DFT results

According to MACE-MPA-0 (machine-learned potential), NaCl-type SZr has a G_Hill of 40.17 GPa, an isotropic Young's modulus in the Voigt–Reuss–Hill (VRH) scheme of 109.8 GPa, an elastic modulus C11 of 288.1 GPa, an elastic modulus C12 of 60.79 GPa, an elastic modulus C44 of 16.46 GPa and a νH of 0.366.